Crystal, Space group, Theory, "Bandgap difference (lowest direct − fundamental, DD-r2SCANH) [eV]"
cubic KBaP, "F-43m, no. 216", DD-r²SCANH with spin-orbit coupling, 0.13
trirutile MgSb2O6, -, DD-r²SCANH with spin-orbit coupling, 0.00
monoclinic Ca2SnGeTe4, "Cm, no. 8", DD-r²SCANH with spin-orbit coupling, 0.06
delafossite LaCuO2, -, DD-r²SCANH with spin-orbit coupling, 0.03
trigonal Cs2Ge2Br3Cl3, "P3m1, no. 156", DD-r²SCANH with spin-orbit coupling, 0.50